Task: estimate the r2SCAN+rVV10 result for KMg2(HPO4)(PO4)·15H2O (space group P1).
Answer: mean Bader charge (K) 0.89 e, mean Bader charge (Mg) 1.78 e, mean Bader charge (H) 0.64 e, mean Bader charge (P) 3.86 e and mean Bader charge (O) -1.39 e

Q: What does r2SCAN give for Au$_{5}$Ga$_{2}$Sb$_{2}$ (space group #2)?
A: The mean Bader charge (Au) is -0.48 e, the mean Bader charge (Ga) is 0.71 e and the mean Bader charge (Sb) is 0.48 e.

Q: What does r2SCAN+rVV10 give for ZrVAt$_{6}$ (space group #162)?
A: The mean Bader charge (Zr) is 1.84 e, the mean Bader charge (V) is 1.11 e and the mean Bader charge (At) is -0.49 e.

Task: estimate the r2SCAN+rVV10 result for C$_{2}$HO$_{2}$Cl$_{3}$ (space group #14).
Answer: mean Bader charge (C) 1.10 e, mean Bader charge (H) 0.67 e, mean Bader charge (O) -1.22 e and mean Bader charge (Cl) -0.14 e

Task: estimate the r2SCAN result for Ca$_{2}$Au$_{2}$Al (space group #12).
Answer: mean Bader charge (Ca) 1.40 e, mean Bader charge (Au) -2.06 e and mean Bader charge (Al) 1.33 e

Task: estimate the r2SCAN result for Na3PtSc3O8 (space group R-3m).
Answer: mean Bader charge (Na) 0.87 e, mean Bader charge (Pt) 1.44 e, mean Bader charge (Sc) 2.07 e and mean Bader charge (O) -1.28 e

Task: estimate the r2SCAN result for Sc$_{4}$GaTe (space group #62).
Answer: mean Bader charge (Sc) 1.18 e, mean Bader charge (Ga) -2.83 e and mean Bader charge (Te) -1.89 e

Task: estimate the r2SCAN+rVV10 result for TlHfSe$_{2}$F (space group #11).
Answer: mean Bader charge (Tl) 0.70 e, mean Bader charge (Hf) 2.27 e, mean Bader charge (Se) -1.11 e and mean Bader charge (F) -0.76 e

Q: What does r2SCAN give for ZrPd$_{3}$Zn$_{2}$ (space group #123)?
A: The mean Bader charge (Zr) is 1.38 e, the mean Bader charge (Pd) is -0.76 e and the mean Bader charge (Zn) is 0.45 e.

Task: estimate the r2SCAN result for ZrCoGe (space group #62).
Answer: mean Bader charge (Zr) 1.53 e, mean Bader charge (Co) -0.51 e and mean Bader charge (Ge) -1.02 e

Task: estimate the r2SCAN result for Hf$_{2}$Ni$_{3}$Cu$_{4}$ (space group #12).
Answer: mean Bader charge (Hf) 1.62 e, mean Bader charge (Ni) -0.53 e and mean Bader charge (Cu) -0.41 e

Task: estimate the r2SCAN result for lead germanate (space group #174).
Answer: mean Bader charge (Pb) 1.40 e, mean Bader charge (Ge) 2.42 e and mean Bader charge (O) -1.30 e